SCAN gives monoclinic NaSbS2 [C2/c] a formation energy of -0.8 eV/atom.

r2SCAN+rVV10 gives AcO [No. 156] a formation energy of -3.0 eV/atom.

BEEF-vdW predicts that SrPbSO6 [No. 149] has a formation energy of -1.3 eV/atom.

r2SCAN+rVV10 gives Gd2AsBr2 [No. 164] a formation energy of -1.9 eV/atom.

r2SCANh predicts that TiTa2O4N2 [No. 2] has a formation energy of -2.6 eV/atom.

DFT-LDA predicts that In7GaSb8 [No. 115] (remark: doubtful: it includes the strain energy of another functional's geometry) has a formation energy of -0.1 eV/atom.

HSE gives CSi4 [No. 141] a formation energy of 0.3 eV/atom.

r²SCAN gives ScHfP2 [No. 166] a formation energy of -1.6 eV/atom.